First-principles data

r2SCAN meta-GGA run on Bi2MoO6 (Pca21) finished: powder SHG coefficient = 7.09 pm/V, maximum SHG coefficient d for parallel pump and harmonic polarizations = 8.73 pm/V, nonlinear optical Miller delta δM = 0.063 pm/V
r2SCAN meta-GGA run on CaSn(SO4)3 (#161) finished: powder SHG coefficient = 0.53 pm/V, maximum SHG coefficient d for parallel pump and harmonic polarizations = 1.00 pm/V, nonlinear optical Miller delta δM = 0.194 pm/V